First-principles data

Within r2SCAN with hybrid band edges, Dy₀.₆Ga₀.₄O₁.₅/4H-SiC (remark: a learned potential made the glass; 4f levels left out) is found to have a hole tunneling barrier of 2.465 eV. Within r2SCAN with hybrid band edges, Al₀.₅Hf₀.₅O₁.₂₇N₀.₃₂/GaN (remark: a learned potential made the glass) is found to have a hole tunneling barrier of 0.541 eV. Within r2SCAN with hybrid band edges, NbTbO₄/GaN (remark: a learned potential made the glass; 4f levels left out) is found to have a hole tunneling barrier of 1.337 eV. the SiO₂–Nb₃Ir interface was studied in r2SCAN with HSE06 band edges (remark: a learned potential made the glass; doubtful), where its p-type Schottky barrier height equals 5.195 eV. the ZrO₂–LaNb interface was studied in r2SCAN with HSE06 band edges (remark: a learned potential made the glass; doubtful), where its p-type Schottky barrier height equals 4.344 eV. Within r2SCAN with hybrid band edges, amorphous Y0.6Dy0.4O1.29N0.14 on GaN (remark: a learned potential made the glass; 4f levels left out) is found to have a hole tunneling barrier of -0.283 eV. the Ru₂P/InGaP₂(110) interface was studied in r2SCAN with HSE06 band edges (remark: this method failed its lab check), where its p-type Schottky barrier height equals 1.11 eV. Within r2SCAN with HSE06 band edges, the HfO₂–BaOs interface (remark: a learned potential made the glass; doubtful) is found to have a p-type Schottky barrier height of 4.505 eV. amorphous Hf0.5Si0.5O1.22N0.52 on 4H-SiC was studied in r2SCAN with hybrid band edges (remark: a learned potential made the glass), where its hole tunneling barrier equals 1.35 eV. Within r2SCAN with HSE06 band edges, the ZrO₂–crystalline Nb₃ScN₄ interface, interfacial oxygen 2 nm⁻² (remark: a learned potential made the glass; doubtful) is found to have a p-type Schottky barrier height of 3.616 eV. Within r2SCAN with HSE06 band edges, Pt3Cu on amorphous SiO2 (remark: a learned potential made the glass; doubtful) is found to have a p-type Schottky barrier height of 4.47 eV. Within r2SCAN with HSE06 band edges, the ZrO₂–largely disordered BaNi interface (remark: a learned potential made the glass; doubtful) is found to have a p-type Schottky barrier height of 4.453 eV. the ZrO₂–crystalline Ta₃ZrC₄ interface, interfacial oxygen 2 nm⁻² was studied in r2SCAN with HSE06 band edges (remark: a learned potential made the glass; doubtful), where its p-type Schottky barrier height equals 3.358 eV. the SiO₂–LaNb interface was studied in r2SCAN with HSE06 band edges (remark: a learned potential made the glass; doubtful), where its p-type Schottky barrier height equals 6.153 eV. MoRe on amorphous HfO2 was studied in r2SCAN with HSE06 band edges (remark: a learned potential made the glass; doubtful), where its p-type Schottky barrier height equals 3.97 eV. the ZrO₂–CaZr interface was studied in r2SCAN with HSE06 band edges (remark: a learned potential made the glass; doubtful), where its p-type Schottky barrier height equals 4.32 eV.